DFT results

Q: What does LDA give for Ba2PbS3 (P-3m1) (P3m1 order with 17% unlike pairs) (remark: doubtful: it includes the strain energy of another functional's geometry)?
A: The configurational energy relative to the ordered P-3m1 structure containing 33% unlike pairs is 0.144 meV per atom.